Computed values

tetragonal Ga2ScSn in P4/mmm by r²SCAN -> energy above the convex hull 92 meV atom⁻¹, E_coh per atom 3.62 eV atom⁻¹, D(E_F) 0.47 per eV per atom, band-structure Sommerfeld coefficient γ_band 4.40 mJ/(mol K²), theoretical density 6.47 g/cc, heat of formation with spin-orbit effects included -0.376 eV atom⁻¹
Ni2IrGa in F-43m by r²SCAN -> energy above the convex hull 67 meV atom⁻¹, E_coh per atom 5.01 eV atom⁻¹, D(E_F) 1.26 per eV per atom, band-structure Sommerfeld coefficient γ_band 11.84 mJ/(mol K²), theoretical density 12.77 g/cc, heat of formation with spin-orbit effects included -0.189 eV atom⁻¹
rhombohedral Bi2FeO6Y in R3 by r2SCAN+U -> S_vib(50 K) 29 J/(mol K), S_vib(100 K) 78 J/(mol K), S_vib(200 K) 175 J/(mol K), S_vib(298 K) 252 J/(mol K), S_vib(600 K) 410 J/(mol K), S_vib(1000 K) 533 J/(mol K)
SrPt3Au9 in C2/m by r²SCAN -> energy above the convex hull 24 meV atom⁻¹, E_coh per atom 4.06 eV atom⁻¹, D(E_F) 0.32 per eV per atom, band-structure Sommerfeld coefficient γ_band 9.9 mJ/(mol K²), theoretical density 16.63 g/cc, heat of formation with spin-orbit effects included -0.232 eV atom⁻¹
tetragonal MgNbNi6 in P4/mmm by r²SCAN -> energy above the convex hull 6 meV atom⁻¹, E_coh per atom 4.71 eV atom⁻¹, D(E_F) 0.53 per eV per atom, band-structure Sommerfeld coefficient γ_band 9.92 mJ/(mol K²), theoretical density 8.24 g/cc
monoclinic Au2Br6Mn in C2/c by r2SCAN+U+rVV10 -> energy above the convex hull 132 meV atom⁻¹, D(E_F) 0.50 per eV per atom, band-structure Sommerfeld coefficient γ_band 10.62 mJ/(mol K²), theoretical density 6.09 g/cc, heat of formation with spin-orbit effects included -0.385 eV atom⁻¹
La6Sn3O2 in I4/mmm by r²SCAN -> energy above the convex hull 28 meV atom⁻¹, E_coh per atom 5.25 eV atom⁻¹, D(E_F) 0.49 per eV per atom, band-structure Sommerfeld coefficient γ_band 12.6 mJ/(mol K²), theoretical density 6.30 g/cc, heat of formation with spin-orbit effects included -1.705 eV atom⁻¹
orthorhombic NiPuS3Tl in Cmcm by r²SCAN -> energy above the convex hull 19 meV atom⁻¹, E_coh per atom 4.31 eV atom⁻¹, D(E_F) 0.27 per eV per atom, band-structure Sommerfeld coefficient γ_band 3.84 mJ/(mol K²), theoretical density 7.05 g/cc, heat of formation with spin-orbit effects included -1.147 eV atom⁻¹
rutile vanadium(IV) oxide (VO2) by PBEsol+DMFT -> γ 21.108 mJ/(mol K²)
tetragonal Au3Cu2Ti in P4/mmm by r²SCAN -> energy above the convex hull 64 meV atom⁻¹, E_coh per atom 3.99 eV atom⁻¹, D(E_F) 0.46 per eV per atom, band-structure Sommerfeld coefficient γ_band 6.48 mJ/(mol K²), theoretical density 13.83 g/cc, heat of formation with spin-orbit effects included -0.223 eV atom⁻¹
C54-titanium disilicide (TiSi2) by r2SCAN, harmonic -> ratio of the frequencies just above and just below the lowest phonon gap in r2SCAN (1 for a gapless spectrum) 1, r2SCAN zero-point vibrational energy 52.3 meV atom⁻¹, S_vib(298 K, r2SCAN) 61.2 J/(mol K) [experiment: standard entropy = 61.1 J/(mol K) (orthorhombic, 298 K)]
tetragonal AsCoV in P4/nmm by PBEsol+DMFT -> γ 11.784 mJ/(mol K²)
trigonal S5TeVW2 in P3m1, on the lattice of W2ZrS5Te by PBEsol+DMFT -> γ 15.660 mJ/(mol K²)
Rh2CuSn4 in R-3m by r²SCAN -> energy above the convex hull 61 meV atom⁻¹, E_coh per atom 4.26 eV atom⁻¹, D(E_F) 0.38 per eV per atom, band-structure Sommerfeld coefficient γ_band 6.23 mJ/(mol K²), theoretical density 8.83 g/cc, heat of formation with spin-orbit effects included -0.284 eV atom⁻¹
Zr2Ni2GeSi in P4mm by PBEsol+DMFT -> γ 9.564 mJ/(mol K²)
tetragonal InScY in I4mm by r²SCAN -> energy above the convex hull 99 meV atom⁻¹, E_coh per atom 3.92 eV atom⁻¹, D(E_F) 0.51 per eV per atom, band-structure Sommerfeld coefficient γ_band 3.63 mJ/(mol K²), theoretical density 5.27 g/cc
A15 Nb3Si by PBEsol+DMFT -> γ 13.068 mJ/(mol K²) [experiment: Sommerfeld coefficient = 24 mJ/(mol K²) (A15)]
orthorhombic Al2CuPd5 in Pbam by r²SCAN -> energy above the convex hull 25 meV atom⁻¹, E_coh per atom 4.59 eV atom⁻¹, D(E_F) 0.27 per eV per atom, band-structure Sommerfeld coefficient γ_band 5.04 mJ/(mol K²), theoretical density 9.60 g/cc
orthorhombic Bi3CuO6 in Cmc2_1 by r²SCAN -> energy above the convex hull 123 meV atom⁻¹, E_coh per atom 3.80 eV atom⁻¹, D(E_F) 0.28 per eV per atom, band-structure Sommerfeld coefficient γ_band 6.7 mJ/(mol K²), theoretical density 8.99 g/cc, heat of formation with spin-orbit effects included -0.885 eV atom⁻¹
hexagonal B2IrRh in P-6m2 by r2SCAN, quasi-harmonic to first order, at constant pressure, with the electrons' part, if any -> heat capacity at constant pressure at 300 K (r2SCAN) 82.0 J/(mol K)
monoclinic La7P12Rh17 in C2/m by r²SCAN -> energy above the convex hull 0.0 meV atom⁻¹, E_coh per atom 5.68 eV atom⁻¹, D(E_F) 0.40 per eV per atom, band-structure Sommerfeld coefficient γ_band 34.2 mJ/(mol K²), theoretical density 8.51 g/cc
MgRuO4 in P2/c by PBEsol+DMFT -> γ 13.284 mJ/(mol K²)
cubic Ba2O6PdSc in Fm-3m by r²SCAN -> energy above the convex hull 8 meV atom⁻¹, E_coh per atom 5.32 eV atom⁻¹, D(E_F) 0.52 per eV per atom, band-structure Sommerfeld coefficient γ_band 12.3 mJ/(mol K²), theoretical density 6.42 g/cc
tetragonal AgPd2Sb in P4/mmm by PBEsol+DMFT (remark: doubtful: differences from other cells or methods may come from unequal k-meshes, smearings or other settings) -> γ 3.528 mJ/(mol K²)